Calculated properties

paramontroseite VO2, (010) plane strained biaxially by -1.2% / r2SCAN / lowest optical-branch frequency at the BZ center (negative for an imaginary mode): 10.10 cm-1
Sr4Mn3O10 in Cmce, (100) surface, ending in half a plane of O over 2 O and Sr4Mn3O4 / r²SCAN+U / surface relaxation Δz of the outer O atoms (relative to the slab center, outward positive): -0.28 angstrom
tetragonal ordered Sr0.5Ca0.5O in I4_1/amd, uniaxial [110] strain of -3% / r2SCAN / lowest optical-branch frequency at the BZ center (negative for an imaginary mode): 135.3 cm-1 / direction-averaged optical dielectric constant: 3.537 / n_∞ (orientational average): 1.881
triclinic ordered Rb0.5K0.5HSO3 in P1, +3% axial strain along [001] at fixed cross-section / HSE06 / average nearest-neighbor distance ⟨d_NN⟩: 1.548 angstrom / shortest S nearest-neighbour distance: 1.479 angstrom / longest S–neighbour distance in the first coordination sphere: 1.626 angstrom